Simulation summary

| compound | symmetry | system | method | result |
|---|---|---|---|---|
| tugtupite (Na4BeAlSi4O12Cl) | - | 600 K | DFT-r2SCAN | lattice thermal conductivity (a) 2.1 W/(m K); lattice thermal conductivity (b) 2.1 W/(m K); lattice thermal conductivity (c) 1.9 W/(m K) |
| Ba3CaP2N6 | P-3m1 | - | DFT-r2SCAN | energy of formation -1.10 eV per atom |